Simulation summary

lacunar spinel GaV4Se8 (space group F-43m) was studied in DFT-HSE06, where its conventional cell volume equals 1100 Å³ and its number of atoms in the cell equals 52.

BaCdAu2Zn (space group F222) was studied in vdW-DF-cx, where its unit-cell volume equals 474.7 Å³ and its number of formula units Z equals 4.

BiAs7S12 (space group Pm) was studied in rVV10, where its cell volume (20 atoms) equals 463.9 Å³.

Within DFT-r2SCAN, Pd3Fe (space group Imm2) is found to have a unit-cell volume of 115.8 Å³, a number of atoms in the cell of 8 and a volume per atom of 14.48 Å³.

Within DFT (LDA), Sn2Ge3SeTe4 (space group Imm2) is found to have a volume of the unit cell (20 atoms) of 539.9 Å³ and a volume per atom of 27.00 Å³.

Within r2SCAN+rVV10, Cd3Cs2Te4 (space group Ibam) is found to have a conventional cell volume (Z = 4) of 1365 Å³.

Zn2CdNiO4 (space group Cm) was studied in DFT-PBE, where its volume of the unit cell equals 212.5 Å³, its number of formula units Z equals 2 and its volume per atom equals 13.28 Å³.

TaFe2Rh (space group I4/mmm) was studied in HSEsol (remark: doubtful: it relaxed to a cell whose proportions differ from the given one's by over 8%), where its conventional cell volume equals 110.9 Å³, its number of atoms in the cell equals 8 and its volume per atom equals 13.87 Å³.

Within SOGGA, MoTi4 (space group C2/m) is found to have a cell volume V (Z = 2) of 160.4 Å³.

Within DFT-PBEsol, Ag2TiSb (space group P4/mmm) is found to have a volume of the conventional unit cell (4 atoms) of 71.80 Å³.

Sr2ZrSnO6 (space group Pm) was studied in DFT-HSE06, where its unit cell volume equals 184.6 Å³ and its number of formula units Z equals 1.

MnFrBr2Cl (space group Cmcm) was studied in DFT-HSE06 (remark: not the ground state), where its unit-cell volume equals 684.7 Å³ and its number of atoms in the cell equals 20.

Zn4PdSr (space group F-43m) was studied in DFT-PBEsol, where its cell volume V (Z = 4) equals 399.0 Å³.

PtTa (space group Pmma) was studied in PET-OMat-S (machine-learned potential), where its unit cell volume equals 197.3 Å³ and its number of formula units Z equals 6.

CoCrO4 (space group Pnma) was studied in DFT-PBEsol (remark: doubtful: the cells may be in different spin or electronic states, so their differences needn't come from the stated change), where its unit cell volume (Z = 4) equals 248.3 Å³ and its volume per atom equals 10.34 Å³.

Be2LiNaSb2 (space group P4mm) was studied in DFT-PBEsol, where its unit cell volume equals 118.8 Å³, its number of formula units Z equals 1 and its volume per atom equals 19.80 Å³.